Computed values

crystal; symmetry; system; method; remark; result; experiment
La3N2; No. 166; -; r2SCAN+rVV10; -; "layer net moment 0.16 μB per formula unit; layer thickness between outermost nuclei 5.70 Å; layer strain when freed 0.4 %; layer spacing in the crystal 9.71 Å; shortest contact between layers 4.40 Å"; -
TlIn5S8; C2/m; -; r²SCAN; -; volume 23.9 Å³ per atom; -
P42/mnm ZnF2(110) on F-43m ZnTe(110); -; -; r2SCAN+rVV10; -; "work of separation 0.29 J/m²; shortest distance across 2.14 Å; interface dipole 0.53 eV"; -
zinc-blende InP; F-43m; C on P's site next to Cd on In's site; r²SCAN; C_P–Cd_In can rearrange into a lower defect; binding energy (positive if they attract) (C_P(-1) + Cd_In(-1) → C_P–Cd_In(-2)) -0.48 eV; -
Mg3Si2; P4/mbm; -; HSE; -; bulk modulus 63 GPa; -
LaAlSi; No. 187; -; r²SCAN; -; "nearest neighbours (Al–Si) 2.45 Å; nearest neighbours (La–Al) 3.31 Å"; -
Mg2B24C; No. 118; -; r2SCAN shifted to the HSE06 gap; -; "onset of direct absorption at 1 per μm 3.56 eV; calculated onset above band gap 0.18 eV; onset of direct absorption at 10 per μm 4.29 eV; direct absorption at 589 nm 0.00 per μm; efficiency of an ideal solar cell 0.5 μm thick by direct absorption 1.1 %"; -
Ta6RuRh5; No. 71; -; r²SCAN; -; volume 15.6 Å³ per atom; -
Y3AlN; No. 221; -; r²SCAN; -; "shear modulus 72 GPa; Young's modulus 172 GPa"; -
YScCu2Ga2; No. 164; at 3 GPa; PET-OMAD-S (machine-learned potential); -; lowest optical phonon at the zone centre (negative if imaginary) 71.07 cm⁻¹; -
Cs2InIrTe2Se2; No. 166; -; r2SCAN+rVV10; -; net moment 0.00 μB per atom; -
Ruddlesden–Popper Ba3Zr2O7; -; valence-band holes; r2SCAN+SOC; -; "highest power factor over relaxation time (300 K) 25 ×10¹⁰ W/(m K² s); highest power factor over relaxation time (600 K) 34 ×10¹⁰ W/(m K² s); highest power factor over relaxation time (900 K) 38 ×10¹⁰ W/(m K² s)"; -
VGe2 (vanadium digermanide); No. 70; -; r²SCAN; -; volume 15.7 Å³ per atom; -
Ni3B (trinickel boride); No. 62; -; r²SCAN; -; phonon-limited resistivity at 300 K along the best direction in r2SCAN 14.05 μΩ cm; -
Co2Sn3Pb; No. 42; at 8 GPa; GGA-PBEsol; -; volume 17.2 Å³ per atom; -
EuCO3 (europous carbonate); No. 62; -; r²SCAN; -; "nearest neighbours (C–O) 1.29 Å; nearest neighbours (Eu–O) 2.55 Å"; -
α-magnesium dihydride; -; -; PBE+D3; -; "lattice constant a 4.434 Å; lattice constant c 2.988 Å"; a = 4.52, c = 3.025 Å (β, rutile type)
As; I-43m; -; r2SCAN+rVV10; -; "density 3.94 g/cm³; energy above competing phases 205 meV/atom; cohesive energy 2.86 eV/atom"; "As (R-3m): cohesive energy = 302 kJ/mol (atomisation energy); As (grey metallic (rhombohedral), R-3m): density = 5.72 g/cm³"
NbW2Mo; No. 216; -; PET-OMAD-S (machine-learned potential); -; lowest optical phonon at the zone centre (negative if imaginary) 172.1 cm⁻¹; -
film of tetragonal AlInAs2(100) [zincblende (110)] on tetragonal MgSiAs2(101); -; -; r2SCAN+rVV10 with HSE06 band edges; -; "valence offset (film less substrate) -0.07 eV; conduction offset (film less substrate) -0.43 eV"; -
SrCrSeO6; No. 5; -; r2SCAN and HSE06; -; "elastic constant (C44) 41.6 GPa; elastic constant (C55) 46.0 GPa; elastic constant (C66) 51.1 GPa; elastic constant (C15) 21.6 GPa; elastic constant (C25) -20.7 GPa; elastic constant (C35) 2.9 GPa"; -
BaB2S4; No. 14; temperature: 600 K; r²SCAN; -; "median speed (heat carriers along the worst direction) 1.6 km/s; median lifetime (heat carriers along the worst direction) 7.7 ps"; -
C; Fd-3m; Si on C's site next to a vacancy of C; HSE; -; "net spin moment (charge +1) 1 μB; net spin moment (charge 0) 2 μB; net spin moment (charge -1) 1 μB; net spin moment (charge -2) 0 μB"; -
Ta(110) on YF3(001) (β-YF3 structure); -; -; r2SCAN+rVV10; this method failed a lab check: a work of adhesion's change between two substrates; "work of separation 1.12 J/m²; work of adhesion (at most twice the metal's surface energy) 1.12 J/m²; contact angle 128 degrees"; -